Calculated properties

Q: What does r2SCAN give for La3CoSn (Pm-3m)?
A: The volume of the conventional unit cell is 147.5 Å³, the number of formula units Z is 1 and the volume per atom is 29.50 Å³.

Q: What does r²SCAN+rVV10 give for Ba3SrNb2O9 (barium strontium niobium oxide) (P63/m)?
A: The volume of the conventional unit cell is 489.0 Å³ and the number of atoms in the cell is 30.

Q: What does PBEsol give for the Nb-W compound NbW (Cmmm)?
A: The volume of the conventional unit cell (4 atoms) is 65.71 Å³.

Task: estimate the LAK result for Heusler GaFeCo2.
Answer: volume of the conventional unit cell 193.9 Å³ and number of formula units Z 4